Task: estimate the optB88-vdW result for Ga substituting for Ti in CsNaTiO3 (Cmcm) (1 in 8).
Answer: total spin moment m_s of the cell 1.001 μ_B and highest spin moment of any atom 0.511 μ_B

Q: What does r²SCAN give for the (10-10) surface of hexagonal ytterbium copper silicide (YbCuSi) (P6_3/mmc) (top layer half a layer of Yb, then CuSi)?
A: The WF is 2.73 eV.

Q: What does GGA-PBEsol give for rhombohedral Ag-Zn-Ga compound AgZn5Ga4 (R-3m)?
A: The softest optical mode frequency at q = 0 (negative if unstable) is 33.11 cm⁻¹.

Task: estimate the HSE result for trigonal Fr3Ce(PO4)2 (P-3m1).
Answer: calculated VBM–CBM gap 4.13 eV

Task: estimate the HSE result for hexagonal EuLuSi4N7 (P6_3mc).
Answer: calculated direct band gap 2.70 eV

Q: What does r²SCAN give for a crystalline AgIr gate electrode on amorphous ZrO2, with 4.5 interfacial O atoms per nm² (remark: a learned potential made the glass; this method failed its lab check)?
A: The metal gate effective work function is 5.490 eV.

Q: What does r²SCAN give for HgTlAlSeTe3 (P1)?
A: The softest optical mode frequency at q = 0 (negative if unstable) is 34.42 cm⁻¹.

Task: estimate the HSE06 + spin-orbit coupling result for electron transport in orthorhombic CuGaSeS (I2_12_12_1).
Answer: maximum power factor divided by relaxation time at 300 K 1.6 ×10¹⁰ W/(m K² s), maximum power factor divided by relaxation time at 600 K 4.2 ×10¹⁰ W/(m K² s) and maximum power factor divided by relaxation time at 900 K 7.5 ×10¹⁰ W/(m K² s)

Task: estimate the HSE result for monoclinic ordered CuBS1.5Se0.5 (Pc) (+1.5% uniaxial strain along [100]).
Answer: optical absorption threshold at 10 per micron 3.749 eV, reflectance at 589 nm 23.35 %, n at 589 nm 2.870, imaginary part of the refractive index at 589 nm 0.000, n at 193 nm 2.057 and imaginary part of the refractive index at 193 nm 1.510

Task: estimate the r²SCAN result for trigonal calcium platinum rhodium oxide (CaPtRhO6) (P-31c).
Answer: zz component of the O electric-field-gradient tensor in its principal axis system -7.25 ×10²¹ V/m², EFG asymmetry (O) 0.95, O quadrupolar coupling constant C_Q (absolute value) 4.49 MHz and highest-frequency O NQR line 1.20 MHz

Task: estimate the r²SCAN+rVV10 result for monoclinic tantalum molybdenum sulfide (TaMoS4) (Pm).
Answer: hull distance 8 meV/atom, E_coh 5.53 eV/atom, volumetric mass density 5.99 g/cm3 and ΔE_f with SOC -1.090 eV/atom

Task: estimate the r²SCAN+U result for the (110) surface of cubic strontium manganese titanium oxide (Sr2MnTiO6) (Fm-3m) (top layer half a layer of O, then Sr2MnTiO2).
Answer: mean tensile surface stress (τ_11 + τ_22)/2 0.0 N/m

Task: estimate the r²SCAN result for La2ScIn2 (Immm).
Answer: shortest Sc–In distance 2.98 Å and shortest La–In distance 3.44 Å

Task: estimate the r²SCAN result for tetragonal titanium antimonide (Ti11Sb5) (I422).
Answer: Ti 3d contribution to N(E_F) in states per eV per Ti atom 1.17, Sb 5s contribution to N(E_F) in states per eV per Sb atom 0.008 and Sb 5p contribution to N(E_F) in states per eV per Sb atom 0.075

Q: What does r²SCAN+U give for the (111) surface of wolframite-type NiMoO4 (P2/c) (ending in O over O and O, from the bulk band edges)?
A: The surface ionization potential (IP) is 7.83 eV.

Q: What does r²SCAN give for spinel ZnCo2S4?
A: The EFG asymmetry (S) is 0.00, the S quadrupolar coupling constant C_Q (absolute value) is 2.32 MHz and the highest-frequency S NQR line is 1.16 MHz.